DFT results

* Ag$_{2}$MnSiS$_{4}$ in I-42m: r2SCAN shifted to the HSE06 gap refractive index at long wavelengths 2.37, electronic permittivity 5.64, refractive index at 589 nm 2.51, birefringence at long wavelengths 0.064, birefringence at 589 nm 0.067, onset of direct absorption at 1 per μm 2.74 eV
* Sc2H2Br3Cl in P3m1: r2SCAN+rVV10 shifted to the HSE06 gap refractive index at long wavelengths 2.22, electronic permittivity 4.94, refractive index at 589 nm 2.32, birefringence at long wavelengths 0.128, birefringence at 589 nm 0.167, Abbe number 17
* Zn(N3)2 in C2: r2SCAN shifted to the HSE06 gap refractive index at long wavelengths 1.86, electronic permittivity 3.44, refractive index at 589 nm 1.90, birefringence at long wavelengths 0.641, birefringence at 589 nm 0.700, Abbe number 25
* C4H10Cl2N2NiO2 in P21/c: r2SCAN+rVV10 shifted to the HSE06 gap refractive index at long wavelengths 1.59, electronic permittivity 2.53, refractive index at 589 nm 1.60, birefringence at long wavelengths 0.118, birefringence at 589 nm 0.124, Abbe number 56